Calculated properties

r2SCAN predicts that Y6RhZn5 (space group Cmmm) has a states at the Fermi level per eV per atom of its element (Y 4d) of 0.85, a states at the Fermi level per eV per atom of its element (Rh 4d) of 0.20 and a states at the Fermi level per eV per atom of its element (Zn 3d) of 0.013. r2SCAN predicts that ScFeZn4 (space group F-43m) has a states at the Fermi level per eV per atom of its element (Sc 3d) of 0.58, a states at the Fermi level per eV per atom of its element (Fe 3d) of 1.24 and a states at the Fermi level per eV per atom of its element (Zn 3d) of 0.009. r2SCAN predicts that CoY6S4 (space group Cmcm) has a states at the Fermi level per eV per atom of its element (Y 4d) of 0.56, a states at the Fermi level per eV per atom of its element (Co 3d) of 0.41 and a states at the Fermi level per eV per atom of its element (S 3p) of 0.066. r2SCAN+rVV10 gives LaBaSe2 (space group R-3m) a states at the Fermi level per eV per atom of its element (Ba 5d) of 0.51, a states at the Fermi level per eV per atom of its element (La 5d) of 0.89, a states at the Fermi level per eV per atom of its element (La 4f) of 0.16 and a states at the Fermi level per eV per atom of its element (Se 4p) of 0.053. r2SCAN predicts that Ta3C2As (space group P6_3/mmc) has a states at the Fermi level per eV per atom of its element (Ta 5d) of 0.65, a states at the Fermi level per eV per atom of its element (C 2p) of 0.18, a states at the Fermi level per eV per atom of its element (As 4s) of 0.027 and a states at the Fermi level per eV per atom of its element (As 4p) of 0.20. r2SCAN gives IrMn3 (space group P6_3/mmc) a states at the Fermi level per eV per atom of its element (Mn 3d) of 0.38 and a states at the Fermi level per eV per atom of its element (Ir 5d) of 0.32. r2SCAN gives SnRh2Y (space group P4/mmm) a states at the Fermi level per eV per atom of its element (Y 4d) of 0.28, a states at the Fermi level per eV per atom of its element (Rh 4d) of 0.56, a states at the Fermi level per eV per atom of its element (Sn 5s) of 0.095 and a states at the Fermi level per eV per atom of its element (Sn 5p) of 0.41. r2SCAN predicts that AlZn2PdIr2Zr3 (space group Amm2) has a states at the Fermi level per eV per atom of its element (Zr 4d) of 0.93, a states at the Fermi level per eV per atom of its element (Ir 5d) of 0.42, a states at the Fermi level per eV per atom of its element (Pd 4d) of 0.17, a states at the Fermi level per eV per atom of its element (Zn 3d) of 0.011 and a states at the Fermi level per eV per atom of its element (Al 3p) of 0.62. r2SCAN gives Au2Cu6Rh (space group P6/mmm) a states at the Fermi level per eV per atom of its element (Rh 4d) of 0.94, a states at the Fermi level per eV per atom of its element (Cu 3d) of 0.15 and a states at the Fermi level per eV per atom of its element (Au 5d) of 0.062. r2SCAN predicts that Mg5Rh4Zn (space group P4/mmm) has a states at the Fermi level per eV per atom of its element (Rh 4d) of 0.53 and a states at the Fermi level per eV per atom of its element (Zn 3d) of 0.004. r2SCAN predicts that Al4NiSr (space group Cmcm) has a states at the Fermi level per eV per atom of its element (Sr 4d) of 0.35, a states at the Fermi level per eV per atom of its element (Ni 3d) of 0.25 and a states at the Fermi level per eV per atom of its element (Al 3p) of 0.25. r2SCAN gives Ga5Rh10Mn4Cr (space group R-3m) a states at the Fermi level per eV per atom of its element (Cr 3d) of 0.92, a states at the Fermi level per eV per atom of its element (Mn 3d) of 0.17, a states at the Fermi level per eV per atom of its element (Rh 4d) of 0.31, a states at the Fermi level per eV per atom of its element (Ga 4s) of 0.017 and a states at the Fermi level per eV per atom of its element (Ga 4p) of 0.10. r2SCAN predicts that Cu2YB2C (space group I4/mmm) has a states at the Fermi level per eV per atom of its element (Y 4d) of 0.40, a states at the Fermi level per eV per atom of its element (Cu 3d) of 0.10, a states at the Fermi level per eV per atom of its element (B 2p) of 0.23 and a states at the Fermi level per eV per atom of its element (C 2p) of 0.062. r2SCAN gives HfEuGe2O7 (space group C2) a states at the Fermi level per eV per atom of its element (Eu 5d) of 0.005, a states at the Fermi level per eV per atom of its element (Eu 4f) of 1.45, a states at the Fermi level per eV per atom of its element (Hf 5d) of 0.007, a states at the Fermi level per eV per atom of its element (Ge 4s) of 0.002, a states at the Fermi level per eV per atom of its element (Ge 4p) of 0.001 and a states at the Fermi level per eV per atom of its element (O 2p) of 0.002. r2SCAN gives Ni5Ga2Sn (space group I4/mmm) a states at the Fermi level per eV per atom of its element (Ni 3d) of 0.54, a states at the Fermi level per eV per atom of its element (Ga 4s) of 0.022, a states at the Fermi level per eV per atom of its element (Ga 4p) of 0.23, a states at the Fermi level per eV per atom of its element (Sn 5s) of 0.066 and a states at the Fermi level per eV per atom of its element (Sn 5p) of 0.27. r2SCAN predicts that RhNi5Se8 (space group F-43m) has a states at the Fermi level per eV per atom of its element (Ni 3d) of 0.47, a states at the Fermi level per eV per atom of its element (Rh 4d) of 0.51 and a states at the Fermi level per eV per atom of its element (Se 4p) of 0.34.